Calculations on ordered YAs$_{0.25}$P$_{0.75}$ (No. 221) with PET-OMAD-S (machine-learned potential) yield a volume of the conventional unit cell of 179.6 Å³ and a number of atoms in the cell of 8. Calculations on Ge2 La1 Pt1 (No. 63) with PET-OMat-S (machine-learned potential) yield a cell volume of 344.1 Å³ and a number of formula units Z of 4. With MACE-MPA-0 (machine-learned potential), we obtain for Fe1 Pd4 (No. 166) a cell volume V (hexagonal axes, 15 atoms) of 224.2 Å³ and a volume per atom of 14.94 Å³. Calculations on Fe1 Mn1 Ni3 Pd3 (No. 115) with SevenNet-l3i5 (machine-learned potential) yield a volume of the unit cell (8 atoms) of 102.7 Å³. With r2SCAN meta-GGA, we obtain for barium monoaluminate (No. 5) (remark: doubtful) a cell volume V of 417.1 Å³ and a number of atoms in the cell of 28. With SevenNet-l3i5+D3(BJ) (machine-learned potential), we obtain for GaAl4P5 (I-4) a volume of the unit cell of 403.8 Å³ and a number of formula units Z of 2. Calculations on lanthanum lutetium oxide (No. 156) with DFT (PBEsol) yield a cell volume of 71.43 Å³, a number of atoms in the cell of 5 and a volume per atom of 14.29 Å³. Calculations on silicon dioxide (No. 12) with r2SCAN meta-GGA yield a volume of the conventional unit cell of 1359 Å³ and a number of formula units Z of 24. Calculations on C1 Sc3 Sn1 (No. 221) with vdW-DF2 yield a conventional cell volume of 98.16 Å³, a number of atoms in the cell of 5 and a volume per atom of 19.63 Å³. With B1WC, we obtain for Rb2LiRhF6 (Fm-3m) a volume of the conventional unit cell (40 atoms) of 546.1 Å³. Calculations on As2 Hf1 Rh7 (No. 139) with r2SCAN meta-GGA yield a unit-cell volume (20 atoms) of 305.4 Å³. Calculations on Nb3F8 (P-3m1) with r2SCAN+rVV10 yield a volume of the conventional unit cell of 297.9 Å³, a number of atoms in the cell of 22 and a volume per atom of 13.54 Å³. Calculations on Al3 Gd1 Ni2 (No. 191) with PBE+U yield a cell volume (18 atoms) of 289.8 Å³. Calculations on Bi8 Ga14 O36 Ru1 Ti1 (No. 3) with r2SCANh yield a unit cell volume of 778.2 Å³ and a number of formula units Z of 1. Calculations on Pt7 Zr1 (No. 225) with DFT (PBEsol) yield a conventional cell volume (Z = 4) of 496.8 Å³. With PET-OMat-S (machine-learned potential), we obtain for Mn4 Pd1 (No. 139) (remark: not the ground state) a unit cell volume of 119.5 Å³ and a number of atoms in the cell of 10. Calculations on La2 S1 Te2 (No. 164) with SevenNet-l3i5 (machine-learned potential) yield a volume of the conventional unit cell of 181.2 Å³, a number of formula units Z of 1 and a volume per atom of 36.24 Å³. With DFT (PBEsol), we obtain for Hg1 Na1 Se1 (No. 12) a cell volume of 329.5 Å³ and a number of atoms in the cell of 12. Calculations on Al1 Cr4 Nb5 (No. 123) with SevenNet-0 (machine-learned potential) yield a cell volume (Z = 1) of 152.8 Å³. With EAM (force field), we obtain for Al5 Ti2 Zr1 (No. 139) a cell volume (16 atoms) of 286.0 Å³. Calculations on Ge2 Sn1 (No. 164) with BEEF-vdW yield a cell volume V of 171.8 Å³ and a number of formula units Z of 2. With rev-vdW-DF2, we obtain for Ge1 Si5 W3 (No. 8) a cell volume (18 atoms) of 250.1 Å³. Calculations on Ga7 Hf1 (No. 225) with r2SCAN meta-GGA yield a conventional cell volume (32 atoms) of 556.4 Å³ and a volume per atom of 17.39 Å³. With HSE06 hybrid DFT, we obtain for CsCl-type IrAl a unit cell volume of 26.66 Å³, a number of formula units Z of 1 and a volume per atom of 13.33 Å³. With r2SCAN+U, we obtain for pyrite-type nickel(II) fluoride a unit cell volume of 121.7 Å³ and a number of atoms in the cell of 12. Calculations on As2 Ca3 Li3 N1 (No. 157) with r2SCAN meta-GGA yield a unit cell volume (9 atoms) of 168.8 Å³ and a volume per atom of 18.75 Å³. With rev-vdW-DF2, we obtain for B1 C2 Mg2 (No. 139) a unit cell volume (Z = 2) of 115.0 Å³ and a volume per atom of 11.50 Å³. With DFT (PBEsol), we obtain for zinc blende aluminum arsenide (No. 216) a unit cell volume of 183.2 Å³ and a number of formula units Z of 4. With r2SCAN meta-GGA, we obtain for Mo5 V3 (No. 123) a volume of the conventional unit cell of 117.2 Å³ and a number of atoms in the cell of 8. With DFT (PBEsol), we obtain for CaSnO2 (Pmmn) a unit cell volume of 144.4 Å³, a number of formula units Z of 2 and a volume per atom of 18.04 Å³. Calculations on Ir3 Ru7 (No. 187) with SevenNet-0 (machine-learned potential) yield a volume of the unit cell of 141.8 Å³ and a number of atoms in the cell of 10. With r2SCANh, we obtain for Bi1 Ga15 N16 (No. 229) a unit cell volume of 627.2 Å³ and a number of atoms in the cell of 64.